{"compound": "triclinic AgAuAl2", "space_group": "P-1", "system": "2:2 superlattice", "method": "DFT (r2SCAN)", "mean bond length at the Ag site for 6-fold coordination [Å]": 2.705}